Calculated properties

* Na$_6$S$_2$Se (I4/mmm): r²SCAN cell volume V 431.7 Å³, number of formula units Z 2
* AgGaS2 (I4/mcm): GGA-PBEsol cell volume V (16 atoms) 308.2 Å³
* Li5GaO4 (P2/m): MS-PBEl cell volume V 83.40 Å³, number of formula units Z 1
* In2B4P3Sb3 (P3m1): r²SCAN cell volume V (Z = 1) 230.6 Å³
* BaI$_2$·2H$_2$O (C2/c): r²SCAN cell volume V 679.0 Å³, number of atoms in the cell 36, volume per atom 18.86 Å³
* AuBa$_6$I$_3$Se$_2$ (C2/m): r2SCAN+rVV10 cell volume V 960.0 Å³, number of formula units Z 2
* ZrIrPdZn (I-4m2): r²SCAN cell volume V (8 atoms) 126.7 Å³
* alpha-CW: PET-MAD-S 1.6 (machine-learned potential) cell volume V 21.07 Å³, number of formula units Z 1, volume per atom 10.53 Å³
* BiSSb$_3$Te$_5$ (R3m): optB88-vdW cell volume V (hexagonal axes) 972.6 Å³, number of formula units Z 3
* FeB-type HfSi (Pnma): r²SCAN cell volume V 135.3 Å³, number of formula units Z 4
* calcite (CCaO$_3$): SevenNet-0+D3(BJ) (machine-learned potential) cell volume V (hexagonal axes, 30 atoms) 371.1 Å³
* KWF6 (Imm2): r2SCAN+U cell volume V 274.7 Å³, number of atoms in the cell 16
* Pt: r²SCAN cell volume V 61.15 Å³, number of atoms in the cell 4
* Y2Pt6B (R-3m): r²SCAN cell volume V (hexagonal axes, Z = 3) 441.7 Å³
* paraguanajuatite (Bi$_2$Se$_3$): LDA cell volume V (hexagonal axes) 408.7 Å³, number of atoms in the cell 15
* RuSn$_2$ (I4/mcm): r²SCAN cell volume V 234.9 Å³, number of formula units Z 4
* Rh3Pd2PtO6 (C2/m): HSE cell volume V (Z = 2) 284.1 Å³, volume per atom 11.84 Å³
* half-Heusler BiLuNi (F$\bar{4}$3m): MACE-MPA-0 (machine-learned potential) cell volume V (12 atoms) 262.6 Å³
* Se$_3$TeZn$_4$ (P$\bar{4}$3m): GGA-PBE cell volume V 200.3 Å³, number of formula units Z 1
* S$_2$SeZn$_3$ (P3m1): Stillinger-Weber (force field) cell volume V (12 atoms) 250.5 Å³
* HgSO4 (Pmn21): GGA-PBE cell volume V 167.9 Å³, number of atoms in the cell 12, volume per atom 13.99 Å³
* C$_2$Na$_2$O$_6$Pb (R$\bar{3}$): r²SCAN cell volume V (hexagonal axes, 33 atoms) 428.7 Å³
* AuSnSb (P3m1): vdW-DF-cx cell volume V (3 atoms) 74.86 Å³
* I$_4$PuSc (P2/m): r2SCAN+rVV10 cell volume V (6 atoms) 220.6 Å³, volume per atom 36.76 Å³
* As$_2$SrZn (I4/mmm): r²SCAN cell volume V (Z = 4) 365.4 Å³
* F$_6$HgPd (R$\bar{3}$): r2SCAN+rVV10 cell volume V (hexagonal axes, Z = 3) 320.9 Å³
* Bi2InSbTe6 (Cm): r2SCAN+D3(BJ) cell volume V (Z = 2) 672.6 Å³
* La$_2$N$_3$Sc (Pmmn): r²SCAN cell volume V 391.0 Å³, number of atoms in the cell 24
* AlAs$_{16}$In$_{19}$Sb$_4$ (P1): HSE cell volume V 1173 Å³, number of atoms in the cell 40
* CoNi$_4$Pt$_7$ (P$\bar{1}$): r²SCAN cell volume V 163.6 Å³, number of formula units Z 1
* Cu3SeF8 (C222): GGA-PBEsol cell volume V 338.9 Å³, number of formula units Z 2
* CoAlB (Pmmm): r²SCAN cell volume V (12 atoms) 115.2 Å³